| compound | space group | system | functional | remark | result | expt. |
|---|---|---|---|---|---|---|
| Lu2Ti4Ga3N3 | Cmcm | (010) surface | GGA-PBEsol | - | work function 3.9 eV | - |
| orthorhombic CoMgSi | Pnma | - | r²SCAN | - | interband ε2 (3 eV) 12; interband ε2 (5 eV) 8.5 | - |
| monoclinic Ca4Ge3Ni | C2/m | (100) surface plane | RPBE | - | adsorption energy of whole N2 in RPBE -0.97 eV | - |
| orthorhombic CaCd2Zn3 | Cmmm | - | r²SCAN | - | density 6.41 g/cm³; energy above competing phases 47 meV/atom; cohesive energy 1.65 eV/atom; states at Fermi level 0.35 per eV per atom | - |
| monoclinic Mg3Se2Te | Cc | F_{Te} | r²SCAN+rVV10 with HSE06 band edges | - | zero phonon line (hole capture at charge 0) 2.44 eV; relaxation energy (hole capture at charge 0) 1.20 eV; mean phonon energy (hole capture at charge 0) 24 meV; lower bound on the Huang Rhys factor (hole capture at charge 0) 49.9; classical barrier to nonradiative capture (hole capture at charge 0) 0.32 eV; emission peak if radiative (hole capture at charge 0) 1.24 eV | - |
| orthorhombic CuHfSeTe2Tl | Cmcm | - | r²SCAN+rVV10 | - | mean Bader charge (Tl) 0.56 e; mean Bader charge (Cu) 0.24 e; mean Bader charge (Hf) 1.90 e; mean Bader charge (Te) -0.84 e; mean Bader charge (Se) -1.01 e | - |
| trigonal Ba3MgO8Si2 | P-3 | conduction electrons | r²SCAN+SOC | - | highest power factor over relaxation time (300 K) 10 ×10¹⁰ W/(m K² s); highest power factor over relaxation time (600 K) 25 ×10¹⁰ W/(m K² s); highest power factor over relaxation time (900 K) 31 ×10¹⁰ W/(m K² s) | - |
| monoclinic AsSbTe3 | C2/m | - | r²SCAN+rVV10 | - | formation energy -0.1 eV/atom | - |
| monoclinic Ni2O6TeTl2 | C2/m | - | HSE | - | theoretical band gap 1.9 eV | - |
| La4In5 | P63/mcm | - | r²SCAN | - | width of hyperbolic range 0.00 eV; mean interband ε2 from 800 to 2500 nm 50 | - |
| monoclinic Al10O19Si2 | Pm | - | r²SCAN | - | elastic constant (C11) 182 GPa; elastic constant (C12) 48.9 GPa; elastic constant (C13) 70.3 GPa; elastic constant (C22) 371 GPa; elastic constant (C23) 97.8 GPa; elastic constant (C33) 142 GPa | - |
| triclinic BaGe3O9Sr2 | P-1 | - | r²SCAN shifted to the HSE06 gap | - | onset of direct absorption at 1 per μm 5.51 eV; theoretical onset above band gap 0.41 eV; onset of direct absorption at 10 per μm 6.36 eV; direct absorption at 589 nm 0.00 per μm; efficiency of an ideal solar cell 0.5 μm thick by direct absorption 0.0 % | - |
| orthorhombic IrPtSn4Sr2 | Amm2 | - | r²SCAN | - | unscreened plasma energy of free electrons 4.31 eV; least unscreened plasma energy over polarisations 3.70 eV; lowest plasmon 13.09 eV; sunlight absorbed by an opaque piece 47 %; daylight through a 10 nm film 33 %; width of hyperbolic range 0.00 eV | - |
| tetragonal CsH2NaPd | I4mm | +0.75% (001) biaxial strain | GGA-PBEsol | - | volume 22 Å³/atom | - |
| trigonal Bi2KLi2Rb3 | P3m1 | - | r²SCAN+SOC | - | r2SCAN gap with the coupling 0.05 eV | - |
| CdSe0.625Te0.375/InAs0.3125Sb0.6875 on MgS0.125Te0.875(110) | - | - | HSE06+SOC | a layer has next to no gap | hole barrier from the first layer into the second -0.897 eV; theoretical first layer's gap 1.053 eV; theoretical second layer's gap -0.036 eV | - |
| α-O4TeV | - | - | HSE | - | electronic permittivity 4.92; refractive index 2.22; birefringence 0.155; reflectance below the gap 0.143; electronic polarisability 10.4 Å³ per formula unit | - |
| MnFeGe | Pnma | - | r²SCAN | - | field gradient Vzz (Mn) 2.93 ×10²¹ V/m²; field gradient's asymmetry (Mn) 0.87; quadrupole coupling size (Mn) 23.4 MHz; highest NQR line (Mn) 6.32 MHz; field gradient Vzz (Fe) -2.38 ×10²¹ V/m²; field gradient's asymmetry (Fe) 0.17 | - |
| monoclinic Li2Rb2Te4Zr | C2 | - | HSE | - | theoretical widest gap near the Fermi level 2.331 eV; theoretical gap between filled and empty levels 2.331 eV | - |
| monoclinic Au3Co3Fe | Cm | uniaxial strain ∥ [100]: +3% | GGA-PBEsol | - | longest distance from Au to its first shell of neighbours 2.946 Å; mean transverse strain -1.130 % | - |
| tetragonal Ag2AuSbSe4 | I-4 | - | r²SCAN+rVV10 | - | states at the Fermi level 0.024 per eV per atom | - |
| PbF2 | Fm-3m | - | r²SCAN+rVV10 | - | formation energy -2.6 eV/atom | formation enthalpy = -675.99 kJ/mol, or -2.3354 eV/atom (β, 298.15 K) |
| tetragonal Ir2NiRh9 | P4/mmm | - | r²SCAN | metallic, and in good metals electrons carry most of the heat | bulk over shear modulus 1.78; longitudinal sound speed 6.00 km/s; transverse sound speed 3.40 km/s; mean sound speed 3.78 km/s; Debye temperature 472 K; minimum lattice thermal conductivity 1.3 W/(m K) | - |
| cubic Ba6PdSr2 | Fm-3m | - | r²SCAN | - | theoretical gap between filled and empty levels 0.000 eV | - |
| tetragonal HMo2 | I41/amd | - | PET-MAD-S 1.6 (machine-learned potential) | - | formation energy 0.1 eV/atom | - |
| tetragonal Pd4Sc4Y5 | I4/m | - | r²SCAN | - | magnetic moment 0.0 μB/atom | - |
| triclinic C30H28Cu2N6O12 | P-1 | - | r²SCAN+rVV10 | - | largest spin moment within a sphere 0.64 μB | - |
| monoclinic SeTe3W2 | P2/m | two-dimensional (2D) nanosheet, 4-layer slab | r²SCAN+rVV10 | - | surface electron affinity 3.7 eV | - |
| tetragonal Hf2NbPt | P4/mmm | - | r²SCAN | - | volume 19 Å³/atom | - |
| triclinic lithium vanadium oxyphosphate | P-1 | - | r²SCAN+U | - | gap slope with pressure -17.6 meV/GPa; theoretical gap slope with log volume 1.54 eV; theoretical least direct gap slope with log volume 1.53 eV; log moment slope with log volume 0.28; hydrostatic bulk modulus 87.2 GPa | - |
| trigonal CmCu2P2 | P-3m1 | - | r²SCAN | - | field gradient Vzz (Cu) 1.07 ×10²¹ V/m²; field gradient's asymmetry (Cu) 0.00; quadrupole coupling size (Cu) 5.72 MHz; highest NQR line (Cu) 2.86 MHz; field gradient Vzz (P) -0.43 ×10²¹ V/m²; field gradient's asymmetry (P) 0.00 | - |
| Np2BrCl5 | Pm | - | r²SCAN+rVV10 shifted to the HSE06 gap | - | refractive index at long wavelengths 1.94; electronic permittivity 3.78; refractive index at 589 nm 1.98; birefringence at long wavelengths 0.053; birefringence at 589 nm 0.059; Abbe number 34 | - |